Computed values

Q: What does r2SCAN + spin-orbit coupling give for CoNi9Ga2 (space group P4/mmm)?
A: The orbital magnetic moment of cobalt with spins along c is 0.071 μB and the Co orbital moment for magnetization along the a axis is 0.076 μB.

Q: What does r2SCAN + spin-orbit coupling give for monoclinic TlMnF4 (space group C2/c)?
A: The Mn orbital moment for magnetization along [−0.10 0 1] is -0.014 μB.